Calculated properties

When YRhOsS5 (Pca21) is calculated with r2SCAN+rVV10, the mass density is 6.38 g/cm^3, the ΔE vs. competing phases is 176 meV/atom and the crystal binding energy relative to isolated atoms is 5.25 eV atom⁻¹. When ScInSb₂ (P2/m) is calculated with r2SCAN+rVV10, the mass density is 5.76 g/cm^3, the ΔE vs. competing phases is 237 meV/atom, the crystal binding energy relative to isolated atoms is 3.54 eV atom⁻¹ and the DOS at EF is 0.28 per eV per atom. We ran a learned potential on amorphous aluminum silicon titanium oxide (Al₀.₅₃Si₀.₄₂Ti₀.₀₅O₁.₇₃₅) and found that its ρ is 2.563 g/cm^3, its number density (ρN) is 75.060 atoms/nm³ and its average cation coordination is 4.210. We ran r2SCAN+rVV10 on Sr9Sn3O2 (P4/mmm) and found that its mass density is 4.68 g/cm^3, its ΔE vs. competing phases is 41 meV/atom, its crystal binding energy relative to isolated atoms is 3.77 eV atom⁻¹ and its DOS at EF is 0.09 per eV per atom. We ran DFT (PBEsol) on Sc₅Ge₂Te₂ (Cmce) and found that its mass density is 5.48 g/cm^3, its ΔE vs. competing phases is -5 meV/atom and its DOS at EF is 0.87 per eV per atom. When amorphous Mg₂₁.₂Si₂₁.₂O₄₆.₂N₁₁.₅ is calculated with r2SCAN+rVV10 (remark: a learned potential made the glass), the ρ is 2.844 g/cm^3, the modulus of elasticity is 123.633 GPa, the average cation CN is 4.409, the bond length averaged over all bonds is 1.876 Å and the formation energy is -2.582 eV atom⁻¹. We ran r2SCAN+U+rVV10 on CoSnF₇ (P1̄) and found that its mass density is 4.86 g/cm^3 and its ΔE vs. competing phases is 16 meV/atom. We ran DFT (r2SCAN) on Hf4PdAg (P4/mmm) and found that its mass density is 13.00 g/cm^3, its ΔE vs. competing phases is 2 meV/atom, its crystal binding energy relative to isolated atoms is 5.76 eV atom⁻¹ and its DOS at EF is 0.59 per eV per atom. We ran DFT (r2SCAN) on Sc₂HfTiIr₄ (I4/mmm) and found that its mass density is 13.73 g/cm^3, its ΔE vs. competing phases is 71 meV/atom, its crystal binding energy relative to isolated atoms is 6.95 eV atom⁻¹ and its DOS at EF is 0.67 per eV per atom. We ran r2SCAN+U on ZnMnAsO₆ (P3̄1c) and found that its mass density is 5.44 g/cm^3. We ran DFT (r2SCAN) on Sr₃B₂N₄ (Fd3̄m) and found that its mass density is 3.79 g/cm^3, its ΔE vs. competing phases is 14 meV/atom and its crystal binding energy relative to isolated atoms is 5.38 eV atom⁻¹. As measured, Sr3B2N4 (α, cubic, Im-3m) has a density of 3.8 g/cm³ (calculated from X-ray cell). We ran DFT (r2SCAN) on Ti₆SnBi (Pm3̄) and found that its mass density is 6.89 g/cm^3, its ΔE vs. competing phases is 4 meV/atom, its crystal binding energy relative to isolated atoms is 4.47 eV atom⁻¹ and its DOS at EF is 0.97 per eV per atom. We ran DFT (r2SCAN) on AlSi₆ (R3̄m) and found that its mass density is 2.27 g/cm^3, its ΔE vs. competing phases is 110 meV/atom, its crystal binding energy relative to isolated atoms is 4.40 eV atom⁻¹ and its DOS at EF is 0.12 per eV per atom. When amorphous Sb44S39Te17 is calculated with r2SCAN+rVV10 (remark: a learned potential made the glass), the ρ is 4.871 g/cm^3, the modulus of elasticity is 22.0 GPa, the average CN is 2.56, the bond length averaged over all bonds is 2.643 Å and the formation energy is -0.126 eV atom⁻¹. When CaAs2O6 (C2/c) is calculated with DFT (r2SCAN), the mass density is 3.50 g/cm^3, the ΔE vs. competing phases is 77 meV/atom and the crystal binding energy relative to isolated atoms is 4.62 eV atom⁻¹. When SrTaSO₇ (C2/m) is calculated with DFT (r2SCAN), the mass density is 5.35 g/cm^3, the ΔE vs. competing phases is 154 meV/atom and the crystal binding energy relative to isolated atoms is 5.64 eV atom⁻¹. When MgCN₂ (R3̄m) is calculated with r2SCAN+rVV10, the mass density is 2.48 g/cm^3, the ΔE vs. competing phases is -324 meV/atom and the crystal binding energy relative to isolated atoms is 5.57 eV atom⁻¹. We ran r2SCAN+rVV10 on BaZn₂O₃ (Cmc2₁) and found that its mass density is 5.95 g/cm^3, its ΔE vs. competing phases is 11 meV/atom and its crystal binding energy relative to isolated atoms is 4.45 eV atom⁻¹. When BaTi4O9 (Pmmn) is calculated with r2SCAN+U, the mass density is 4.48 g/cm^3 and the ΔE vs. competing phases is 11 meV/atom. When BaTi4O9 (Pmmn) is measured, the density is 4.522 g/cm³ (orthorhombic, calculated from X-ray cell). We ran r2SCAN+rVV10 on TlInSiS₄ (Pnma) (remark: elastically unstable) and found that its mass density is 4.27 g/cm^3. In experiments on TlInSiS4 (orthorhombic), the density is 4.34 g/cm³ (calculated from lattice parameters). We ran r2SCAN+rVV10 on Rb₂InGe₄As₇ (Cm) (non-spin-polarized) and found that its mass density is 4.65 g/cm^3 and its crystal binding energy relative to isolated atoms is 3.27 eV atom⁻¹. When MnNiCu2Al2 (P4/mmm) is calculated with DFT (r2SCAN), the mass density is 6.48 g/cm^3, the crystal binding energy relative to isolated atoms is 4.15 eV atom⁻¹ and the DOS at EF is 0.322 per eV per atom. When TiNiAs2 (P-3m1) is calculated with r2SCAN+rVV10, the mass density is 6.91 g/cm^3, the crystal binding energy relative to isolated atoms is 4.68 eV atom⁻¹ and the DOS at EF is 0.533 per eV per atom. When amorphous Se-Si-Te (16 at.% Si and 11 at.% Te, balance Se) is calculated with r2SCAN+rVV10 (remark: a learned potential made the glass), the ρ is 4.08 g/cm^3. We ran r2SCAN+rVV10 on Sn₃Te₂S₁₀ (C2/m) and found that its mass density is 4.32 g/cm^3 and its crystal binding energy relative to isolated atoms is 3.35 eV atom⁻¹. When Zn3V2O8 (C2/m) is calculated with r2SCAN+U, the mass density is 4.96 g/cm^3 and the ΔE vs. competing phases is 4 meV/atom. Experimentally, Zn3V2O8 (Cmce) has a density of 5000 kg/m³. When black dioptase (CuSiO3) (R-3) is calculated with r2SCAN+U, the mass density is 2.97 g/cm^3 and the ΔE vs. competing phases is 36 meV/atom. We ran DFT (r2SCAN) on Co-B-Cr glass (20 at.% B and 5 at.% Cr, balance Co) (remark: a learned potential made the glass) and found that its ρ is 8.22 g/cm^3. We ran DFT (r2SCAN) on Hf₅Ge₂Si₃O₂₀ (I4̄) and found that its mass density is 8.01 g/cm^3, its ΔE vs. competing phases is 47 meV/atom and its crystal binding energy relative to isolated atoms is 6.83 eV atom⁻¹. When half-Heusler ScAuSn (F-43m) is calculated with DFT (r2SCAN), the mass density is 8.86 g/cm^3 and the ΔE vs. competing phases is -167 meV/atom. When Ir₂Ga₂Si (Pbcn) is calculated with DFT (r2SCAN), the mass density is 12.26 g/cm^3, the ΔE vs. competing phases is 54 meV/atom, the crystal binding energy relative to isolated atoms is 5.46 eV atom⁻¹ and the DOS at EF is 0.05 per eV per atom. When Y₃Zr₉Pt₉Au₃Sb₁₆ (R3) is calculated with DFT (r2SCAN), the mass density is 10.23 g/cm^3, the ΔE vs. competing phases is 71 meV/atom and the crystal binding energy relative to isolated atoms is 5.03 eV atom⁻¹.